crystal, symmetry, theory, formation energy [eV atom⁻¹]
KNbSeBr4, C2, r²SCAN+rVV10, -1.2
orthorhombic Tc₂BeB, No. 38, DFT-PBE, -0.3